## carbon dioxide (CO<sub>2</sub>) in Pa-3
rev-vdW-DF2 results
cell volume (Z = 4): 176.0 Å³